First-principles data

| compound | symmetry | system | method | result |
|---|---|---|---|---|
| Ba2Sr3InGa5 | P-6m2 | - | r2SCAN | states at the Fermi level 0.67 per eV per atom |
| Ag2ZnGeS4 | P-42m | (110) surface | r2SCAN | surface ionization energy 6.2 eV |